First-principles data

DFT (LDA) run on In3Se2 (R-3m) finished: unit-cell volume (hexagonal axes, 15 atoms) = 371.7 Å³
DFT-PBEsol run on Fe3GaAl2 (P4/mmm) finished: unit cell volume = 69.29 Å³, number of formula units Z = 1
DFT-r2SCAN run on Nb4NiGa (P4/mcc) finished: unit cell volume = 196.2 Å³, number of formula units Z = 2, volume per atom = 16.35 Å³
vdW-DF-cx run on Co2NiGe6 (P-3m1) finished: unit-cell volume = 137.0 Å³, number of formula units Z = 1